InTeI (P2_1/c, monoclinic) by r²SCAN+rVV10 => single-axis rms displacement u_rms (In, 298 K) 0.161 Å, single-axis rms displacement u_rms (Te, 298 K) 0.154 Å, single-axis rms displacement u_rms (I, 298 K) 0.193 Å
CuGaSeS (I2_12_12_1, orthorhombic), Mg-on-Ga substitution, in the growth regime where the defect forms most readily by r²SCAN with HSE06 band edges => formation energy with the Fermi level at midgap 0.16 eV
ScTi3C3N (P4/nmm), (001) surface by r2SCAN => work function Φ 2.97 eV
MgSe2 (R-3m) by AM05 => lowest q = 0 optical phonon frequency ν_opt (minus sign if imaginary) 85.11 cm^-1
WMoRuCo5 (C2, monoclinic), uniaxial strain ε = -0.8% along [010] by HSE06 => mean atomic volume 11.5 Å³/atom
Li2CuIn2AlTe6 (I-42d), (110) surface by r2SCAN => surface energy γ 0.35 J m⁻²
SnGeSSe (Pmmn), at 1 GPa by PBEsol => maximum distance from Se to its first-shell neighbors 2.885 Å, volume change -1.631 %
Hf2Ni2GaSb (I-42d, tetragonal) by r2SCAN => Vzz(Sb) 3.20 ×10²¹ V/m², antimony electric field gradient (EFG) asymmetry parameter 0.00, magnitude of CQ(Sb) 42.0 MHz, Sb NQR frequency ν_NQR (highest line) 12.6 MHz